Computed values

Compound  Space group  Theory  Result
PtAu  R-3m, No. 166  EAM (force field)  cell volume (hexagonal axes) 102.6 Å³; number of atoms in the cell 6
KFe2S2  I4/mmm, No. 139  PBEsol  cell volume (10 atoms) 165.4 Å³
ScAl2Ge  I4/mmm  r²SCAN  unit-cell volume (8 atoms) 138.6 Å³; volume per atom 17.33 Å³
LaY2Sc2  P4/mbm  r²SCAN  cell volume (10 atoms) 314.7 Å³
In3B3As2Sb4  P3m1, No. 156  r²SCAN  unit-cell volume (Z = 1) 282.2 Å³
Hf2TaIrO8  Cmm2, No. 35  PET-OMAD-S (machine-learned potential)  unit cell volume 283.6 Å³; number of atoms in the cell 24; volume per atom 11.82 Å³
SrAg2Te2  I4/mmm, No. 139  LDA  unit cell volume 258.1 Å³; number of formula units Z 2
cubic perovskite caesium tantalate  -  CHGNet 0.3.0 (machine-learned potential)  volume of the unit cell (5 atoms) 70.90 Å³; volume per atom 14.18 Å³